Calculated properties

With r2SCAN+rVV10, we obtain for Mg₂GeSe₄ (I4̄2m, no. 121) a mean Bader charge on magnesium atoms of 1.65 e, a mean Bader charge on germanium atoms of 1.07 e and a mean Bader charge on selenium atoms of -1.09 e.

With r2SCAN, we obtain for Hf2Ni2InSb (Pm) a mean Bader charge on hafnium atoms of 1.58 e, a mean Bader charge on nickel atoms of -1.15 e, a mean Bader charge on indium atoms of -0.30 e and a mean Bader charge on antimony atoms of -0.56 e.

Calculations on TaYB₄ (P6/mmm, no. 191) with r2SCAN yield a mean Bader charge on yttrium atoms of 1.43 e, a mean Bader charge on tantalum atoms of 1.63 e and a mean Bader charge on boron atoms of -0.76 e.

With r2SCAN, we obtain for Zn₆RuSr₂ (P3̄m1, no. 164) a mean Bader charge on strontium atoms of 1.32 e, a mean Bader charge on ruthenium atoms of -0.96 e and a mean Bader charge on zinc atoms of -0.28 e.

With r2SCAN, we obtain for AlGa₄RhY (P4/mmm, no. 123) a mean Bader charge on yttrium atoms of 1.46 e, a mean Bader charge on rhodium atoms of -1.07 e, a mean Bader charge on gallium atoms of -0.09 e and a mean Bader charge on aluminum atoms of -0.02 e.

Calculations on ZnNi₂Sc₂ (Immm, no. 71) with r2SCAN yield a mean Bader charge on scandium atoms of 1.49 e, a mean Bader charge on nickel atoms of -1.23 e and a mean Bader charge on zinc atoms of -0.52 e.

With r2SCAN, we obtain for ZrRuAl (Cmcm) a mean Bader charge on zirconium atoms of 1.52 e, a mean Bader charge on ruthenium atoms of -2.81 e and a mean Bader charge on aluminum atoms of 1.29 e.

Calculations on ZnAuTi₂ (Pmmm, no. 47) with r2SCAN yield a mean Bader charge on titanium atoms of 1.16 e, a mean Bader charge on gold atoms of -1.54 e and a mean Bader charge on zinc atoms of -0.79 e.

With r2SCAN, we obtain for InAuAg₂ (I4̄m2, no. 119) a mean Bader charge on silver atoms of -0.01 e, a mean Bader charge on gold atoms of -0.61 e and a mean Bader charge on indium atoms of 0.63 e.

With r2SCAN, we obtain for Ga₂SrBaSi₂ (P6₃/mmc, no. 194) a mean Bader charge on barium atoms of 1.15 e, a mean Bader charge on strontium atoms of 1.35 e, a mean Bader charge on gallium atoms of -0.42 e and a mean Bader charge on silicon atoms of -0.83 e.

With r2SCAN, we obtain for Ni₂YCaGe₄ (Amm2, no. 38) a mean Bader charge on calcium atoms of 1.39 e, a mean Bader charge on yttrium atoms of 1.72 e, a mean Bader charge on nickel atoms of -0.56 e and a mean Bader charge on germanium atoms of -0.50 e.

Calculations on Ni₃CaGe₂ (P6₃/mmc, no. 194) with r2SCAN yield a mean Bader charge on calcium atoms of 1.41 e, a mean Bader charge on nickel atoms of -0.24 e and a mean Bader charge on germanium atoms of -0.35 e.